Sc5SiTe4 (I4/m, tetragonal) / r2SCAN+rVV10, harmonic / highest frequency in the r²SCAN phonon dispersion: 381 1/cm / S_vib(298 K, r2SCAN): 351 J/(mol K) / r2SCAN imaginary soft-mode frequency (most negative value, 0 if none): 0 1/cm / single-axis r.m.s. atomic displacement √⟨u²⟩ of Te at T = 0 K (r2SCAN meta-GGA): 0.0375 Å / Te phonon band center from r2SCAN: 111 1/cm / average force constant of the Te atoms from the r2SCAN meta-GGA: 108 N/m